Calculated properties

We ran r²SCAN on Mg1 Sc2 Zr4 [Cmmm] and found that its lightness in the CIE L*a*b* color space is 79, its CIELAB a* is 1, its colour coordinate b* is 0.00 and its CIE 1976 a,b chroma is 1.
When Mg4 Pd1 Sn3 [P4/mmm] is calculated with r²SCAN, the lightness in the CIE L*a*b* color space is 92, the CIELAB a* is -1, the colour coordinate b* is 12 and the CIE 1976 a,b chroma is 12.
When PdPt5Sb2 [Pbam] is calculated with r²SCAN, the lightness in the CIE L*a*b* color space is 82, the CIELAB a* is -2, the colour coordinate b* is 1 and the CIE 1976 a,b chroma is 2.
We ran r²SCAN on Au3 Ba2 Ge4 Pt1 [P-4m2] and found that its lightness in the CIE L*a*b* color space is 79, its CIELAB a* is -8, its colour coordinate b* is 10 and its CIE 1976 a,b chroma is 13.
When WCoP2 [P63/mmc] is calculated with r²SCAN, the lightness in the CIE L*a*b* color space is 73, the CIELAB a* is 6, the colour coordinate b* is -2 and the CIE 1976 a,b chroma is 6.
When Au4 Ga1 Mg2 Y1 [R-3m] is calculated with r²SCAN, the lightness in the CIE L*a*b* color space is 85, the CIELAB a* is 0.00, the colour coordinate b* is -2 and the CIE 1976 a,b chroma is 2.
We ran r²SCAN on Ag1 Hf1 Rh2 [P4/mmm] and found that its lightness in the CIE L*a*b* color space is 79, its CIELAB a* is -1, its colour coordinate b* is -4 and its CIE 1976 a,b chroma is 4.
When Ge1 Se4 Si3 Y8 [R-3m] is calculated with r²SCAN, the lightness in the CIE L*a*b* color space is 65, the CIELAB a* is 2, the colour coordinate b* is 3 and the CIE 1976 a,b chroma is 4.
We ran r²SCAN on La3 Mg1 Y2 [P4/mmm] and found that its lightness in the CIE L*a*b* color space is 81, its CIELAB a* is 1, its colour coordinate b* is -1 and its CIE 1976 a,b chroma is 1.
When Ca2AgSn [Fm-3m] is calculated with r²SCAN, the lightness in the CIE L*a*b* color space is 75, the CIELAB a* is 3, the colour coordinate b* is -4 and the CIE 1976 a,b chroma is 5.
We ran r²SCAN on Ca1 In1 Mg1 Sn1 [Pmmm] and found that its lightness in the CIE L*a*b* color space is 87, its CIELAB a* is 1, its colour coordinate b* is 3 and its CIE 1976 a,b chroma is 3.
We ran r²SCAN on Fe3 Zr5 [P4/mmm] and found that its lightness in the CIE L*a*b* color space is 79, its CIELAB a* is 3, its colour coordinate b* is 1 and its CIE 1976 a,b chroma is 3.
When Au1 Pd4 Pt1 [P4/mmm] is calculated with r²SCAN, the lightness in the CIE L*a*b* color space is 87, the CIELAB a* is 1, the colour coordinate b* is 4 and the CIE 1976 a,b chroma is 4.
We ran r²SCAN on Pd8AgGa2 [C2/m] and found that its lightness in the CIE L*a*b* color space is 82, its CIELAB a* is 1, its colour coordinate b* is 5 and its CIE 1976 a,b chroma is 5.
We ran r²SCAN+rVV10 on dibarium nitride [P-3m1] and found that its lightness in the CIE L*a*b* color space is 59, its CIELAB a* is -1, its colour coordinate b* is -5 and its CIE 1976 a,b chroma is 5.
When Th6RuTe2 [P-62m] is calculated with r²SCAN+rVV10, the lightness in the CIE L*a*b* color space is 85, the CIELAB a* is 2, the colour coordinate b* is 10 and the CIE 1976 a,b chroma is 10.
We ran r²SCAN on Cr1 Ga1 Rh2 [P4/mmm] and found that its lightness in the CIE L*a*b* color space is 78, its CIELAB a* is -1, its colour coordinate b* is 4 and its CIE 1976 a,b chroma is 4.
When Pd2Zn [P2/m] is calculated with r²SCAN, the lightness in the CIE L*a*b* color space is 82, the CIELAB a* is 1, the colour coordinate b* is 5 and the CIE 1976 a,b chroma is 5.
We ran r²SCAN on Al3 Ca2 Pt4 Si1 [P-4m2] and found that its lightness in the CIE L*a*b* color space is 83, its CIELAB a* is 2, its colour coordinate b* is 8 and its CIE 1976 a,b chroma is 8.
When Ca2 Mn2 N3 [C2/m] is calculated with r²SCAN, the lightness in the CIE L*a*b* color space is 67, the CIELAB a* is 1, the colour coordinate b* is 2 and the CIE 1976 a,b chroma is 3.
When In6SnBi4 [P-6m2] is calculated with r²SCAN+rVV10, the lightness in the CIE L*a*b* color space is 90, the CIELAB a* is 0.00, the colour coordinate b* is -2 and the CIE 1976 a,b chroma is 2.
When Mn3 V1 Zr2 [P6₃/mmc] is calculated with r²SCAN, the lightness in the CIE L*a*b* color space is 79, the CIELAB a* is 1, the colour coordinate b* is 3 and the CIE 1976 a,b chroma is 3.
When Cu2C2N3H2Cl2 [Imma] is calculated with r²SCAN, the lightness in the CIE L*a*b* color space is 37, the CIELAB a* is -1, the colour coordinate b* is -5 and the CIE 1976 a,b chroma is 5.
When In2 Mg5 Ni1 Pd2 [P4/mbm] is calculated with r²SCAN, the lightness in the CIE L*a*b* color space is 90, the CIELAB a* is -2, the colour coordinate b* is 5 and the CIE 1976 a,b chroma is 5.